Sr3CaLi2 (P4/mmm) / r2SCAN / conventional cell volume 255.5 Å³ / number of atoms in the cell 6